Computed values

## Yb4Sb2O (I4/mmm)
r2SCAN+rVV10 results
cell volume V: 338.5 Å³
number of atoms in the cell: 14
volume per atom: 24.18 Å³

## MgFe3Al9 (C2/m)
r2SCAN results
cell volume V (26 atoms): 383.2 Å³

## In3GaSb4 (Amm2)
HISS+SOC results
cell volume V: 553.3 Å³
number of formula units Z: 2

## MgHg$_{3}$S$_{2}$O$_{2}$ (P3m1)
PBEsol results
cell volume V (8 atoms): 158.4 Å³